Calculated properties

compound & space group & method & result \\
\hline
monoclinic Ca2LuO6Ru & P21/c & r2SCAN & electron occupation of the 5d subshell per lutetium atom 1.3; normalized first moment of the occupied Lu 5d projected density of states about the VBM -3.21 eV; electron occupation of the 4f subshell per lutetium atom 14; normalized first moment of the occupied Lu 4f projected density of states about the VBM -2.11 eV; electron occupation of the 4d subshell per ruthenium atom 5.5; normalized first moment of the occupied Ru 4d projected density of states about the VBM -4.17 eV \\
CuAlTe2(001) on top of CdZnTe2(001) [zincblende (100)] & - & r2SCAN+rVV10 & interfacial work of separation 1.60 J/m²; minimum film–substrate interatomic distance 2.60 Å; potential energy step across the interfacial dipole layer 0.03 eV \\